First-principles data

Cd2NiTeO6 [P21/c, No. 14]
functional: r2SCAN+U
unit-cell volume: 228.6 Å³
number of formula units Z: 2